First-principles data

Task: estimate the LDA result for Rb2SiGeH6 in Pm.
Answer: unit cell volume 162.0 Å³ and number of formula units Z 1

Q: What does PW91 give for Li₃In in I4/mmm, #139?
A: The unit cell volume is 148.7 Å³ and the number of formula units Z is 2.

Q: What does ωB97X give for TlYbSe2 in P63/mmc?
A: The unit cell volume (Z = 2) is 234.5 Å³.

Task: estimate the HSE06 result for AsTaO₄ in I4₁/a, #88.
Answer: unit cell volume 265.6 Å³ and number of formula units Z 4

Q: What does SevenNet-l3i5+D3(BJ) (machine-learned potential) give for In₅Al₃P₄As₄ in Cm, #8?
A: The unit cell volume (32 atoms) is 792.1 Å³.

Q: What does HSE06+D3 give for Bi₃SbTe₆ in R3m, #160?
A: The unit cell volume (hexagonal axes, Z = 3) is 957.0 Å³ and the volume per atom is 31.90 Å³.

Q: What does PBE+D3(BJ) give for BGaP₂ in P-4m2, #115?
A: The unit cell volume (Z = 1) is 62.81 Å³.

Task: estimate the r2SCAN result for La3Mg in Pm-3m.
Answer: unit cell volume (Z = 1) 135.5 Å³

Task: estimate the r2SCAN result for BaCaZr₂O₆ in P4/mmm, #123.
Answer: unit cell volume 143.7 Å³ and number of formula units Z 1

Q: What does non-SCC DFTB (tight binding) give for low quartz (silicon dioxide)?
A: The unit cell volume (9 atoms) is 110.7 Å³.

Task: estimate the r2SCAN result for Pb₃BiIr₄O₁₄ in C2/m, #12.
Answer: unit cell volume 554.8 Å³ and number of formula units Z 2

Task: estimate the r2SCAN result for NiMnSe₂ in R-3m, #166.
Answer: unit cell volume (hexagonal axes) 215.3 Å³, number of formula units Z 3 and volume per atom 17.94 Å³

Q: What does r2SCAN+U give for BaNi2TeO6 in P312?
A: The unit cell volume is 146.6 Å³ and the number of formula units Z is 1.

Q: What does HSE06+D3 give for Ga₄TeS₃ in Cm, #8?
A: The unit cell volume is 399.7 Å³, the number of atoms in the cell is 16 and the volume per atom is 24.98 Å³.

Task: estimate the PW91 result for Y₂BiNbO₇ in Imma, #74.
Answer: unit cell volume 624.8 Å³ and number of formula units Z 4

Q: What does r2SCAN+rVV10 give for NaOH·2H₂O in Cm, #8?
A: The unit cell volume (18 atoms) is 166.5 Å³.

Q: What does r2SCAN give for Lu₂Ni₄InSi₃ in P-4m2, #115?
A: The unit cell volume is 152.8 Å³ and the number of formula units Z is 1.

Task: estimate the r2SCAN result for Si₇O₄N₆ in Cmc2₁, #36.
Answer: unit cell volume 839.8 Å³, number of atoms in the cell 68 and volume per atom 12.35 Å³

Q: What does PBE give for Pt₅Ga₃ in Cmmm, #65?
A: The unit cell volume (16 atoms) is 244.8 Å³.

Task: estimate the PBE result for CdCoO₂ in P4/mmm, #123 (remark: not the ground state).
Answer: unit cell volume 47.60 Å³ and number of atoms in the cell 4

Task: estimate the r2SCAN result for Ti₂MnFe₃ in P6₃/mmc, #194.
Answer: unit cell volume (Z = 2) 162.1 Å³

Q: What does r2SCAN give for YBiV₂O₈ in I-4m2, #119?
A: The unit cell volume (Z = 2) is 331.7 Å³ and the volume per atom is 13.82 Å³.

Q: What does PBEsol give for Ga₄Si₂TeSe in I-4, #82?
A: The unit cell volume is 392.9 Å³ and the number of formula units Z is 2.

Task: estimate the r2SCAN result for Y3Fe2AlSi2 in Cmcm.
Answer: unit cell volume 632.0 Å³ and number of atoms in the cell 32

Q: What does vdW-DF2 give for GeSiCSn in P3m1, #156?
A: The unit cell volume (Z = 2) is 172.7 Å³.

Task: estimate the EAM (force field) result for Fe2Pd5Pt in I4/mmm.
Answer: unit cell volume (16 atoms) 222.8 Å³

Task: estimate the PET-OMAD-S+D3(BJ) (machine-learned potential) result for germanium(IV) sulfide (GeS₂) in Ibam, #72 (remark: doubtful: it relaxed to a cell whose proportions differ from the given one's by over 8%).
Answer: unit cell volume 279.9 Å³ and number of formula units Z 4

Task: estimate the GFN1-xTB (tight binding) result for wurtzite gallium(III) arsenide.
Answer: unit cell volume (Z = 2) 96.31 Å³

Task: estimate the r2SCAN+rVV10 result for tungstic oxide (WO₃) in I222, #23.
Answer: unit cell volume (Z = 8) 414.4 Å³

Task: estimate the PBE result for PbSn₄S₅ in I4/mmm, #139.
Answer: unit cell volume (20 atoms) 513.7 Å³

Q: What does r2SCAN give for La₄RuCu in Cmmm, #65?
A: The unit cell volume is 401.2 Å³ and the number of atoms in the cell is 12.

Q: What does WC give for ferrous oxide (FeO) in Fm-3m, #225?
A: The unit cell volume (Z = 4) is 76.71 Å³.